Calculated properties

DFT-r2SCAN gives Zr7Sn in Fm-3m, cubic (remark: metallic, and in good metals electrons carry most of the heat) a bulk over shear modulus of 2.63, a longitudinal sound speed of 4.61 km/s, a transverse sound speed of 2.32 km/s, a mean sound speed of 2.60 km/s, a Debye temperature of 273 K and a minimum lattice thermal conductivity of 0.64 W/(m K). DFT-r2SCAN gives Ca5Ag4Ge in P4/mmm, tetragonal (remark: metallic, and in good metals electrons carry most of the heat) a bulk over shear modulus of 2.12, a longitudinal sound speed of 3.81 km/s, a transverse sound speed of 2.05 km/s, a mean sound speed of 2.29 km/s, a Debye temperature of 234 K and a minimum lattice thermal conductivity of 0.52 W/(m K). DFT-r2SCAN gives Zr3Ni8Al in R3m, rhombohedral (remark: metallic, and in good metals electrons carry most of the heat) a bulk over shear modulus of 2.35, a longitudinal sound speed of 5.96 km/s, a transverse sound speed of 3.10 km/s, a mean sound speed of 3.47 km/s, a Debye temperature of 437 K and a minimum lattice thermal conductivity of 1.2 W/(m K). r²SCAN+U predicts that ZnCoAl4O8 in F-43m, cubic has a bulk over shear modulus of 2.02, a longitudinal sound speed of 8.83 km/s, a transverse sound speed of 4.82 km/s, a mean sound speed of 5.38 km/s, a Debye temperature of 757 K and a minimum lattice thermal conductivity of 2.3 W/(m K). r²SCAN+U gives Ni2FeNbO6 in R3, rhombohedral a bulk over shear modulus of 2.50, a longitudinal sound speed of 7.16 km/s, a transverse sound speed of 3.66 km/s, a mean sound speed of 4.10 km/s, a Debye temperature of 558 K and a minimum lattice thermal conductivity of 1.7 W/(m K). DFT-r2SCAN predicts that Ca2MgZn3Sn4 in P-4m2, tetragonal (remark: metallic, and in good metals electrons carry most of the heat) has a bulk over shear modulus of 2.22, a longitudinal sound speed of 3.99 km/s, a transverse sound speed of 2.12 km/s, a mean sound speed of 2.36 km/s, a Debye temperature of 244 K and a minimum lattice thermal conductivity of 0.55 W/(m K). DFT-r2SCAN predicts that Hf3Co2RhGa3 in P-62m, hexagonal (remark: metallic, and in good metals electrons carry most of the heat) has a bulk over shear modulus of 2.45, a longitudinal sound speed of 4.64 km/s, a transverse sound speed of 2.39 km/s, a mean sound speed of 2.67 km/s, a Debye temperature of 318 K and a minimum lattice thermal conductivity of 0.84 W/(m K). DFT-r2SCAN predicts that AgWAsO6 in P-31c, trigonal has a bulk over shear modulus of 3.22, a longitudinal sound speed of 4.29 km/s, a transverse sound speed of 2.01 km/s, a mean sound speed of 2.26 km/s, a Debye temperature of 290 K and a minimum lattice thermal conductivity of 0.85 W/(m K). r²SCAN+rVV10 predicts that Ga3AlSe4 in P6_3mc, hexagonal has a bulk over shear modulus of 1.64, a longitudinal sound speed of 3.52 km/s, a transverse sound speed of 2.04 km/s, a mean sound speed of 2.27 km/s, a Debye temperature of 232 K and a minimum lattice thermal conductivity of 0.50 W/(m K). r²SCAN+rVV10 predicts that PtO2 in P6_3mc, hexagonal has a bulk over shear modulus of 1.67, a longitudinal sound speed of 4.00 km/s, a transverse sound speed of 2.31 km/s, a mean sound speed of 2.56 km/s, a Debye temperature of 337 K and a minimum lattice thermal conductivity of 0.94 W/(m K). DFT-r2SCAN gives KNaNbOF5 in P4/nmm, tetragonal a bulk over shear modulus of 2.63, a longitudinal sound speed of 4.21 km/s, a transverse sound speed of 2.11 km/s, a mean sound speed of 2.37 km/s, a Debye temperature of 277 K and a minimum lattice thermal conductivity of 0.72 W/(m K). r²SCAN+rVV10 predicts that Tl2PuO2Cl4 in C2/m, monoclinic has a bulk over shear modulus of 2.90, a longitudinal sound speed of 2.31 km/s, a transverse sound speed of 1.12 km/s, a mean sound speed of 1.26 km/s, a Debye temperature of 129 K and a minimum lattice thermal conductivity of 0.30 W/(m K). DFT-r2SCAN gives PtScTaO6 in P42nm a bulk over shear modulus of 2.49, a longitudinal sound speed of 6.52 km/s, a transverse sound speed of 3.33 km/s, a mean sound speed of 3.73 km/s, a Debye temperature of 491 K and a minimum lattice thermal conductivity of 1.4 W/(m K). DFT-r2SCAN gives YPd6Cu in P4/mmm, tetragonal (remark: metallic, and in good metals electrons carry most of the heat) a bulk over shear modulus of 3.52, a longitudinal sound speed of 4.49 km/s, a transverse sound speed of 2.04 km/s, a mean sound speed of 2.30 km/s, a Debye temperature of 273 K and a minimum lattice thermal conductivity of 0.76 W/(m K). DFT-r2SCAN predicts that Sc5SnSe4 in I4/m (remark: metallic, and in good metals electrons carry most of the heat) has a bulk over shear modulus of 1.71, a longitudinal sound speed of 5.29 km/s, a transverse sound speed of 3.03 km/s, a mean sound speed of 3.37 km/s, a Debye temperature of 361 K and a minimum lattice thermal conductivity of 0.82 W/(m K). DFT-r2SCAN predicts that RhTi3Te6 in R-3, rhombohedral (remark: metallic, and in good metals electrons carry most of the heat) has a bulk over shear modulus of 1.49, a longitudinal sound speed of 4.00 km/s, a transverse sound speed of 2.38 km/s, a mean sound speed of 2.64 km/s, a Debye temperature of 270 K and a minimum lattice thermal conductivity of 0.58 W/(m K).